Calculated properties

With r2SCAN+rVV10, we obtain for ilmenite-type cadmium metagermanate a cell volume V (hexagonal axes, 30 atoms) of 336.6 Å³.

Calculations on Sb4Te5Se (P2/m) with r2SCAN+rVV10 yield a unit cell volume of 319.7 Å³ and a number of formula units Z of 1.

With DFT-PBEsol, we obtain for Sr2ScCuO6 (Fm-3m) a volume of the conventional unit cell (Z = 4) of 477.8 Å³ and a volume per atom of 11.95 Å³.

With DFT (r2SCAN), we obtain for LaRhGe2 (Cmcm) a cell volume of 330.9 Å³ and a number of atoms in the cell of 16.